Task: estimate the r2SCAN meta-GGA result for LiAmSiO4 (space group P2_1/c, monoclinic).
Answer: energy above hull (E_hull) 12 meV per atom, cohesive energy 5.85 eV per atom, mass per unit volume 6.37 g/cm³ and E_form (SOC) -3.024 eV per atom

Q: What does HSE06 hybrid DFT give for Y2C3N6 (space group C2/m, monoclinic) (under biaxial strain of +2.4% in the (001) plane)?
A: The atomic volume is 13.3 Å³/atom.

Task: estimate the r2SCAN meta-GGA result for SrYPt2 (space group Pmn2_1, orthorhombic).
Answer: unscreened Drude plasma frequency ħω_p 3.24 eV, minimum principal-axis bare plasma energy ħω_p,min 3.04 eV, energy of the lowest plasmon mode 10.52 eV, solar absorptivity of the opaque material 50 %, luminous transmittance T_lum for a 10 nm thin film 31 % and width of the hyperbolic region 0.00 eV

Q: What does DFT (PBEsol) give for La7YO12 (space group Pm, monoclinic)?
A: The median photon energy of the optical transitions is 7.969 eV.